At the r²SCAN+D3(BJ) level, C2H8N4O3 [P21/c, No. 14] (remark: doubtful) shows a mean electron mass of 3.33 electron masses.
At the HISS level, CuGaSTe [I212121, No. 24] shows a mean electron mass of 0.19 electron masses.
At the TASK level, Cd3PbS3Se [Amm2] shows a mean electron mass of 0.27 electron masses.
At the HSE06 level, LuGeNO2 [Imma] shows a mean electron mass of 0.71 electron masses.
According to LDA, Cu3TaSe4 [I-42m] (remark: doubtful) has a mean electron mass of 0.45 electron masses.
According to r²SCAN+U, Ca3Mg2Fe(CO3)6 [P-1] has a mean electron mass of 17.00 electron masses.
At the BLYP level, ScYS3 [R3c, No. 161] shows a mean electron mass of 1.22 electron masses.
At the r2SCAN level, Ag3ZnF6 [P21/c, No. 14] shows a mean electron mass of 34.00 electron masses.
At the r2SCAN level, Ir2Cd3H12 [P1, No. 1] shows a mean electron mass of 0.79 electron masses.
According to r2SCAN, Zn2Cd3STe4 [P1] has a mean electron mass of 0.11 electron masses.
According to r2SCAN, cesium dititanate (Cs2Ti2O5) [C2/m, No. 12] has a mean electron mass of 4.30 electron masses.
According to r2SCAN, BaLaReN4 [P21/m, No. 11] has a mean electron mass of 1.20 electron masses.
According to HSE06, CsMg4SbAs2 [P4/mmm, No. 123] (biaxially strained by -1% in the (100) plane) (remark: doubtful) has a mean electron mass of 0.23 electron masses.
At the mBJ level, Na3CrH6 [C2/m, No. 12] (biaxially strained by -1.5% in the (001) plane) shows a mean electron mass of 1.73 electron masses.
At the r²SCAN+rVV10 level, ordered Mg0.5Cd0.5GeAs2 [I-4, No. 82] shows a mean electron mass of 0.08 electron masses.
At the PBEsol+D3(BJ) level, C8H8N2O2 [C2/c, No. 15] (at a pressure of 3 GPa) shows a mean electron mass of 1.61 electron masses.
According to r²SCAN+rVV10, Pb3Te2I2 [C2/m, No. 12] has a mean electron mass of 0.30 electron masses.
According to r²SCAN+rVV10, Cs2Sc2ZrTe6 [C2/m, No. 12] has a mean electron mass of 0.68 electron masses.
According to HISS, InGaTlSb3 [Cc, No. 9] (remark: doubtful: the gap is so narrow that the bands may be inverted) has a mean electron mass of 0.02 electron masses.
At the r2SCAN level, K2Ca2Ge2O7 [P-31m, No. 162] shows a mean electron mass of 0.46 electron masses.
At the r2SCAN level, thorium germanate (ThGeO4) [I41/a, No. 88] shows a mean electron mass of 0.76 electron masses.
According to r2SCAN, Sc3AlC3 [Pnma, No. 62] has a mean electron mass of 0.31 electron masses.
At the r2SCAN level, Mg5ZnTe2SSe3 [P1, No. 1] shows a mean electron mass of 0.21 electron masses.
According to r²SCAN+U, CrGeNbO6 [P42nm] has a mean electron mass of 2.40 electron masses.
According to PBEsol, Sr4MgO5 [I4/m] (remark: doubtful) has a mean electron mass of 0.57 electron masses.
According to HSE06 with spin-orbit coupling where it matters, over all directions, chalcopyrite MgSnP2 has a mean electron mass of 0.18 electron masses.
At the r²SCAN+rVV10 level, NdO(NO3) [Pcca, No. 54] shows a mean electron mass of 9.70 electron masses.
At the r2SCAN level, AlRhO3 [P63/mmc] shows a mean electron mass of 1.50 electron masses.
At the r2SCAN level, BaGaSbO5 [C2/c, No. 15] shows a mean electron mass of 0.35 electron masses.
At the r²SCAN+rVV10 level, C6H6ONBr [P21] shows a mean electron mass of 9.40 electron masses.
According to r2SCAN, ordered Mg0.5Cd0.5S0.25Se0.5Te0.25 [Amm2, No. 38] has a mean electron mass of 0.18 electron masses.
According to r2SCAN, Na2Tl3PuO6 [C2/m, No. 12] has a mean electron mass of 3.10 electron masses.